Computed values

Q: What does r²SCAN give for CoPtAl2 in P4/mmm, no. 123?
A: The E_form is -0.8 eV/atom.

Task: estimate the r²SCAN result for Ba6Au3Sn in P2_1/m, no. 11.
Answer: Drude plasma frequency 1.32 eV, root-mean-square Fermi velocity 2.05 ×10⁵ m/s, ρ0 × λ 62.2 ×10⁻¹⁶ Ω m², smallest intraband plasma frequency 1.10 eV, highest plasma frequency ωp in any direction 1.51 eV and best-axis ρλ 51.2 ×10⁻¹⁶ Ω m²

Task: estimate the r²SCAN+U result for CaFe2(P2O7)2 in P-1, no. 2 (temperature: 300 K).
Answer: κL ∥ a (within one 100 nm grain) 2.3 W m⁻¹ K⁻¹, phonon thermal conductivity in the b direction inside one 100 nm grain 2.5 W m⁻¹ K⁻¹ and intragranular κ_lat along the c axis (grain size 100 nm) 1.9 W m⁻¹ K⁻¹

Task: estimate the r²SCAN+U result for Cs2TlFeO4 in I-4.
Answer: CBM effective mass 0.84 m0

Task: estimate the r²SCAN result for ThV4O12 in Pbcn, no. 60.
Answer: incompressibility 23 GPa

Task: estimate the HSE result for antifluorite Li2O (uniaxial [001] strain of +3%).
Answer: lowest optical-branch frequency at the BZ center (negative for an imaginary mode) 429.7 1/cm

Task: estimate the r²SCAN+rVV10 result for RbK2Br3 in Immm, no. 71.
Answer: average QTAIM charge of Rb 0.83 e, average QTAIM charge of K 0.84 e and average QTAIM charge of Br -0.84 e

Q: What does r²SCAN+rVV10 give for CsNaGe2Br6 in C2/c, no. 15?
A: The ⟨V_Bader⟩(Cs) is 39.9 Å3, the ⟨V_Bader⟩(Na) is 11.1 Å3, the ⟨V_Bader⟩(Ge) is 22.6 Å3 and the ⟨V_Bader⟩(Br) is 40.3 Å3.

Task: estimate the r²SCAN+rVV10 result for C11H8BrHgI2N3O in C2/m, no. 12.
Answer: average QTAIM charge of Br -0.09 e

Q: What does r²SCAN+SOC give for conduction electrons in sulvanite Cu3NbS4?
A: The absolute Seebeck coefficient S(T = 600 K) at doping level N = 1e+18 cm⁻³ is -709 μV K⁻¹, the absolute Seebeck coefficient S(T = 600 K) at doping level N = 1e+19 cm⁻³ is -510 μV K⁻¹, the absolute Seebeck coefficient S(T = 600 K) at doping level N = 1e+20 cm⁻³ is -314 μV K⁻¹ and the absolute Seebeck coefficient S(T = 600 K) at doping level N = 1e+21 cm⁻³ is -132 μV K⁻¹.

Task: estimate the r²SCAN result for LaAuGe in P6_3mc, no. 186.
Answer: rms vibrational amplitude of lanthanum along a single axis at T = 298 K 0.090 Å, rms vibrational amplitude of gold along a single axis at T = 298 K 0.096 Å and rms vibrational amplitude of germanium along a single axis at T = 298 K 0.098 Å

Q: What does the Wannier-Mott model (on r²SCAN's masses and permittivity) give for zinc-blende CdS in F-43m, no. 216 (remark: by the Wannier-Mott model)?
A: The binding energy Eb of the lowest singlet exciton (G₀W₀ bands) is 0.049 eV.

Task: estimate the r²SCAN result for Ni3Rh4Ir in C2/m, no. 12.
Answer: shear modulus 126 GPa, E 325 GPa, Poisson's ratio (μ) 0.29, density 12.6 g cm⁻³, modulus of hydrostatic compression 252 GPa and universal anisotropic index 0.49

Q: What does r²SCAN give for Sr2RhHfO6 in Fm-3m, no. 225?
A: The computed energy gap including spin-orbit interaction is 0.00 eV.

Task: estimate the r²SCAN+SOC result for electrons in Ca2MgSi2O7 in P-421m.
Answer: absolute Seebeck coefficient S(T = 600 K) at doping level N = 1e+18 cm⁻³ -494 μV K⁻¹, absolute Seebeck coefficient S(T = 600 K) at doping level N = 1e+19 cm⁻³ -299 μV K⁻¹ and absolute Seebeck coefficient S(T = 600 K) at doping level N = 1e+20 cm⁻³ -125 μV K⁻¹

Task: estimate the GGA-PBEsol result for Pb2AuO2I in R-3m.
Answer: directionally averaged hole effective mass (harmonic mean) 0.919 m0, G_Hill 8.20 GPa, VRH-averaged elastic modulus E 23.42 GPa, elastic tensor component C11 65.72 GPa and elastic tensor component C12 43.39 GPa

Task: estimate the r²SCAN+rVV10 result for C14H10O6U in C2/m, no. 12.
Answer: energy above the hull (EAH) 181 meV per atom, cohesive energy (E_coh) 5.59 eV/atom, density 2.60 g cm⁻³ and formation energy with SOC -0.615 eV/atom

Q: What does r²SCAN+SOC give for holes in GaAlSb2 in I-42d (remark: The undoped crystal's own electrons and holes change the coefficient by 10 μV/K or more up to 10¹⁸ per cm³ at 900 K, and the second set's often at heavier doping and lower temperature too. Those values hang on the gap, and on giving electrons and holes the same relaxation time. r2SCAN usually makes a gap too narrow. HSE06 gives these bands a gap of 1.23 eV)?
A: The absolute Seebeck coefficient S(T = 300 K) at doping level N = 1e+18 cm⁻³ is 406 μV K⁻¹, the absolute Seebeck coefficient S(T = 300 K) at doping level N = 1e+19 cm⁻³ is 217 μV K⁻¹, the absolute Seebeck coefficient S(T = 300 K) at doping level N = 1e+20 cm⁻³ is 76 μV K⁻¹ and the absolute Seebeck coefficient S(T = 300 K) at doping level N = 1e+21 cm⁻³ is 27 μV K⁻¹.

Task: estimate the r²SCAN+rVV10 result for amorphous Sn77Zn23 oxide (remark: a learned potential made the glass).
Answer: high-frequency dielectric constant ε∞ 4.32 and total static dielectric constant 15.5

Task: estimate the TASK result for NaHgSe in C2/m, no. 12 (uniaxial [001] strain of +2%).
Answer: directionally averaged hole effective mass (harmonic mean) 0.629 m0

Task: estimate the r²SCAN with HSE06 band edges result for Ge on Lu's site in Lu6Ge4O17 in P2/c (site 4g at 0.33 0.41 0.69, in the growth that favours it most) (remark: further charges may be stable).
Answer: midgap formation energy 1.36 eV

Q: What does r²SCAN+rVV10 give for Sn3S4 in R-3m, no. 166?
A: The incompressibility is 42 GPa.

Q: What does r²SCAN give for Bi3NbO7 in C222_1, no. 20?
A: The electron polaron level below the CBM is 0.49 eV, the stabilization energy due to electron self-trapping is 0.11 eV and the depth of the self-trapped electron level on Nb is 0.49 eV.

Task: estimate the r²SCAN+rVV10 result for the (1110) surface of Hg4CdTeSe4 in I-4m2 (ending in Hg4CdTeSe4 over Hg4CdTeSe4).
Answer: surface energy γ 0.3 J/m²

Task: estimate the r²SCAN result for MgIrGe in P-62m, no. 189.
Answer: average QTAIM charge of Mg 1.65 e, average QTAIM charge of Ir -1.28 e and average QTAIM charge of Ge -0.36 e

Task: estimate the r²SCAN result for CsPd2Rh2O8 (120) in P4_2/m, no. 84.
Answer: surface energy γ 1.1 J/m²

Q: What does r²SCAN+rVV10 give for InSiTe3 in C2/m (at 300 K)?
A: The third-order force as a percentage of the second-order force for classical thermal displacements is 18, the four-phonon scattering as a percentage of all scattering of heat-carrying phonons is 6 and the coherence contribution to lattice thermal conductivity in percent is 4.

Q: What does GAM give for Al4As3Bi in P-43m, no. 215 (cell parameters taken from Ga4As3Bi)?
A: The computed lowest direct bandgap is 0.243 eV.

Task: estimate the PET-OMat-S+D3(BJ) (machine-learned potential) result for MgZnS2 in P3m1, no. 156 (biaxially strained by +2.4% in the (0001) plane).
Answer: volume 21 A^3/atom

Q: What does HSE give for a calcium interstitial defect in glassy HfO (atomic ratio Hf:O = 33.3:66.7) (site average) (remark: this method failed its lab check; a learned potential made the glass; the carrier often lies away from the defect)?
A: The E(+1/+2) - E_VBM is 4.48 eV, the E_CBM - E(+1/+2) is 1.13 eV, the E(0/+1) - E_VBM is 4.58 eV, the E_CBM - E(0/+1) is 1.04 eV, the E(0/+2) - E_VBM is 4.53 eV and the E_CBM - E(0/+2) is 1.09 eV.

Task: estimate the r²SCAN result for Hf6CrBi2 in P-62m, no. 189.
Answer: Vzz(Cr) 3.86 ×10²¹ V/m², asymmetry parameter η of the Cr EFG tensor 0.00, abs(CQ) for Cr 14.0 MHz, max. NQR freq. (Cr) 7.00 MHz, Vzz(Bi) -0.82 ×10²¹ V/m² and asymmetry parameter η of the Bi EFG tensor 0.00

Task: estimate the Ziman's formula (on r²SCAN's electron-phonon coupling, with PBEsol's spin-orbit correction) result for Sc5SiTe5 in C2/m, no. 12.
Answer: relative increase in electron-phonon resistivity with temperature at 300 K in r²SCAN (spin-orbit correction included, if any) 0.369 % per K